We ran r²SCAN+rVV10 with HSE06 band edges on the point defect H$_{\mathrm{i}}$ in AsP (C2/m) (in the growth that favours it most) and found that its defect formation energy at the valence band maximum (q = -1) is 1.54 eV.

We ran r²SCAN with HSE06 band edges on the point defect Sn$_{\mathrm{In}}$ in AgZn$_{2}$InS$_{4}$ (I$\bar{4}$2m) (in the growth that favours it most) (remark: further charges may be stable) and found that its defect formation energy at the valence band maximum (q = +1) is -0.79 eV and its defect formation energy at the valence band maximum (q = -1) is 3.07 eV.

We ran r²SCAN with HSE06 band edges on the point defect Ge$_{\mathrm{i}}$ in clinopyroxene MgGeO$_{3}$ (C2/c) (in the growth that favours it most) (remark: further charges may be stable) and found that its defect formation energy at the valence band maximum (q = +3) is -1.76 eV, its defect formation energy at the valence band maximum (q = +2) is -0.30 eV, its defect formation energy at the valence band maximum (q = +1) is 3.00 eV and its defect formation energy at the valence band maximum (q = 0) is 5.84 eV.

When the point defect P$_{\mathrm{S}}$ in sulvanite Cu$_{3}$NbS$_{4}$ (in the growth that favours it most) is calculated with r²SCAN with HSE06 band edges (remark: further charges may be stable), the defect formation energy at the valence band maximum (q = +1) is 1.53 eV and the defect formation energy at the valence band maximum (q = -1) is 2.46 eV.

When the point defect Re$_{\mathrm{Mo}}$ in 2H-MoS$_{2}$ (in the growth that favours it most) is calculated with r²SCAN+rVV10 with HSE06 band edges (remark: further charges may be stable; The perfect crystal gains by a distortion that a defect or a carrier set off in another calculation, so it is probably unstable at 0 K, and these numbers are for the undistorted form), the defect formation energy at the valence band maximum (q = +1) is 0.01 eV and the defect formation energy at the valence band maximum (q = -1) is 2.53 eV.

When Ni on Sn's site in K3Na2SnP3 (Cmce) (in the growth that favours it most) is calculated with r²SCAN+rVV10 with HSE06 band edges, the defect formation energy at the valence band maximum (q = -3) is 7.04 eV.

We ran r²SCAN+rVV10 with HSE06 band edges on the point defect Sb$_{\mathrm{Ge}}$ in SnGeS$_{3}$ (P2$_{1}$/c) (in the growth that favours it most) and found that its defect formation energy at the valence band maximum (q = +1) is 0.67 eV and its defect formation energy at the valence band maximum (q = -1) is 2.05 eV.

We ran r²SCAN with HSE06 band edges on C on P's site in Ga2SbP (I-42d) (in the growth that favours it most) and found that its defect formation energy at the valence band maximum (q = 0) is 2.03 eV and its defect formation energy at the valence band maximum (q = -1) is 2.05 eV.

When interstitial Zn in Ca2ZnO3 (Cmc21) (in the growth that favours it most) is calculated with r²SCAN with HSE06 band edges (remark: further charges may be stable), the defect formation energy at the valence band maximum (q = +2) is -2.54 eV, the defect formation energy at the valence band maximum (q = +1) is 0.28 eV and the defect formation energy at the valence band maximum (q = 0) is 3.37 eV.

When the point defect C$_{\mathrm{O}}$ in AlWO$_{4}$ (C2/m) (site 4i at 0.39 0 0.22, in the growth that favours it most) is calculated with r²SCAN with HSE06 band edges (remark: further charges may be stable), the defect formation energy at the valence band maximum (q = 0) is 3.15 eV.

When Hg vacancy in HgZnS2 (Pmn21) (in the growth that favours it most) is calculated with r²SCAN with HSE06 band edges (remark: further charges may be stable), the defect formation energy at the valence band maximum (q = +4) is 0.91 eV, the defect formation energy at the valence band maximum (q = +2) is 0.53 eV, the defect formation energy at the valence band maximum (q = 0) is 1.60 eV and the defect formation energy at the valence band maximum (q = -2) is 2.85 eV.

We ran r²SCAN with HSE06 band edges on interstitial H in SrB2O4 (Pbcn) (in the growth that favours it most) and found that its defect formation energy at the valence band maximum (q = +1) is -1.96 eV and its defect formation energy at the valence band maximum (q = -1) is 5.96 eV.

We ran r²SCAN with HSE06 band edges on the point defect V$_{\mathrm{P}}$ in CaGa$_{2}$P$_{2}$ (P6$_{3}$/mmc) (in the growth that favours it most) and found that its defect formation energy at the valence band maximum (q = -3) is 3.54 eV.

When the point defect Se$_{\mathrm{S}}$ in Tl$_{4}$SiS$_{4}$ (Cc) (site 4a at 0.35 0.35 0.63, in the growth that favours it most) is calculated with r²SCAN+rVV10 with HSE06 band edges (remark: further charges may be stable), the defect formation energy at the valence band maximum (q = +2) is -0.03 eV and the defect formation energy at the valence band maximum (q = 0) is -0.01 eV.

When Pb vacancy in Pb5ZrTi4O15 (Cmm2) (site 2a at 0 0 0, in the growth that favours it most) is calculated with r²SCAN with HSE06 band edges, the defect formation energy at the valence band maximum (q = +4) is 3.71 eV, the defect formation energy at the valence band maximum (q = +2) is 3.63 eV, the defect formation energy at the valence band maximum (q = +1) is 4.16 eV, the defect formation energy at the valence band maximum (q = 0) is 3.31 eV and the defect formation energy at the valence band maximum (q = -2) is 3.56 eV.

We ran r²SCAN+rVV10 with HSE06 band edges on the point defect Na$_{\mathrm{Cs}}$ in elpasolite Cs$_{2}$NaErCl$_{6}$ (in the growth that favours it most) and found that its defect formation energy at the valence band maximum (q = 0) is 0.62 eV, its defect formation energy at the valence band maximum (q = -1) is 7.19 eV and its defect formation energy at the valence band maximum (q = -2) is 14.10 eV.